Calculated properties

Compound, Space group, Case, Functional, Remark, Result
Ba2(BO3)I, P-3m1, -, r2SCAN meta-GGA, -, effective hole mass parallel to the ab plane 1.3 m₀
BaScS2F, P4/mmm, -, r2SCAN meta-GGA, -, E(VB) − E(VB−1) 1.18 eV
SnIn2CaBr6, No. 146, -, r2SCAN+rVV10 shifted to the HSE06 gap, -, refractive index for 589 nm light polarised normal to the c axis 2.24; refractive index at 589 nm for light polarized along c 2.19
Ir2GeSb, No. 26, -, r2SCAN meta-GGA, -, closest Ir–Ge contact distance 2.41 Å; closest Ir–Sb contact distance 2.61 Å
BeMgS2, No. 122, "Be vacancy defect (VBe), Δμ at the growth limit of lowest defect ΔHf", r2SCAN with HSE06 band edges, further charges may be stable, energy of formation for net charge +2 with the electron chemical potential at the VBM 0.87 eV; energy of formation for net charge 0 with the electron chemical potential at the VBM 2.57 eV; energy of formation for net charge -1 with the electron chemical potential at the VBM 3.76 eV; energy of formation for net charge -2 with the electron chemical potential at the VBM 5.98 eV
Zn2Pt3Y, No. 194, -, r2SCAN meta-GGA, -, E_f -0.90 eV per atom
SrSiTeO6, P312, -, r2SCAN meta-GGA, -, maximum Pockels coefficient r_max 1.38 pm/V; maximum electro-optic figure of merit n³r 8.24 pm/V; highest n³r normalized by the relative permittivity in the field direction 0.85 pm/V
ScYPTe, No. 160, -, r2SCAN meta-GGA, -, electronic DOS at the Fermi energy 0.52 per eV per atom